DFT results

Na6O2BrI (P4/mmm) by DFT (PBE) -> unit-cell volume (10 atoms) 204.4 Å³, volume per atom 20.44 Å³
ZnInGe (F-43m) by DFT (PBEsol) -> unit cell volume (Z = 4) 262.1 Å³
Ca5Ga5Sn (P-6m2) by r2SCAN meta-GGA -> cell volume (Z = 1) 264.7 Å³
lithium hydrogen phosphate (Li2HPO4) (Pmn21) by r2SCAN meta-GGA -> conventional cell volume (Z = 2) 157.8 Å³
K3Ac2PuSe6 (C2/m) by r2SCAN+rVV10 -> unit cell volume (Z = 2) 784.1 Å³, volume per atom 32.67 Å³
CoFe (P-6m2) by r2SCAN meta-GGA (remark: doubtful) -> volume of the unit cell 19.80 Å³, number of atoms in the cell 2
K2Ge2F4ICl (Pm) by vdW-DF-cx -> volume of the unit cell 247.1 Å³, number of atoms in the cell 10
HfFeCoGa (F-43m) by mBEEF -> volume of the conventional unit cell 208.0 Å³, number of formula units Z 4, volume per atom 13.00 Å³
Zr2Co2Al (Immm) by DFT (PBEsol) -> cell volume (10 atoms) 155.2 Å³
YNbF6 (R3) by r2SCAN meta-GGA -> unit cell volume (hexagonal axes) 947.5 Å³, number of atoms in the cell 72, volume per atom 13.16 Å³
BaAuIn3 (I4mm) by r2SCAN+rVV10 -> cell volume (Z = 2) 273.4 Å³
ScHTeS (Cmc21) by HSE06+D3 -> conventional cell volume 376.2 Å³, number of atoms in the cell 16
Al3InP4 (P-43m) by CHGNet 0.3.0 (machine-learned potential) -> unit cell volume (8 atoms) 175.3 Å³
LiPO3 (R3m) by PBE+D3(BJ) -> unit cell volume (hexagonal axes) 233.6 Å³, number of formula units Z 3
PaVI6 (P-31m) by r2SCAN+U+rVV10 -> unit cell volume 326.6 Å³, number of atoms in the cell 8
Ni4Cu2Ag (Amm2) by r2SCAN meta-GGA -> conventional cell volume (28 atoms) 328.7 Å³, volume per atom 11.74 Å³
Tl2SBr2Cl4 (I4/mmm) by HSE06 hybrid DFT -> unit cell volume (18 atoms) 519.7 Å³
MnNiBi (F-43m) by r2SCAN meta-GGA -> cell volume 222.5 Å³, number of formula units Z 4
SrBi2S4 (R3m) by MACE-MPA-0+D3(BJ) (machine-learned potential) -> volume of the unit cell (hexagonal axes) 546.9 Å³, number of atoms in the cell 21, volume per atom 26.04 Å³
BaInGeF (P4/nmm) by HSE06 hybrid DFT -> conventional cell volume 195.1 Å³, number of formula units Z 2
MnRuPt6 (Fm-3m) by DFT (PBEsol) -> unit-cell volume (32 atoms) 466.4 Å³, volume per atom 14.58 Å³
Na2La2Hf5Be11 (R-3m) by r2SCAN+rVV10 -> cell volume V (hexagonal axes, Z = 6) 2136 Å³, volume per atom 17.80 Å³
Ir3Si (I4/mcm) by HSE06 hybrid DFT -> volume of the unit cell (Z = 4) 216.4 Å³, volume per atom 13.53 Å³
La4Mg4Pb5 (I4/mmm) by r2SCAN meta-GGA -> volume of the conventional unit cell 815.6 Å³, number of atoms in the cell 26
AsS2 (C2/m) by PBEsol+D3(BJ) -> volume of the conventional unit cell (Z = 4) 223.4 Å³
PaOF3 (R3m) by r2SCAN+rVV10 -> cell volume (hexagonal axes) 229.5 Å³, number of formula units Z 3
Sr2FeCrSe6 (Fm-3m) by r2SCAN meta-GGA -> volume of the conventional unit cell (Z = 4) 975.2 Å³
La4Pt3Si (Pmm2) by r2SCAN meta-GGA -> unit-cell volume (Z = 1) 205.5 Å³
theta-aluminum oxide by DFT (PBEsol) -> unit cell volume 189.2 Å³, number of atoms in the cell 20
Mn3V2Si3O12 garnet by r2SCAN+U -> cell volume 1662 Å³, number of atoms in the cell 160
Ni2CuAl (P4/mmm) by WC -> unit-cell volume 44.67 Å³, number of formula units Z 1
SrCaPb (R-3m) by r2SCAN meta-GGA -> volume of the conventional unit cell (hexagonal axes) 720.2 Å³, number of formula units Z 6, volume per atom 40.01 Å³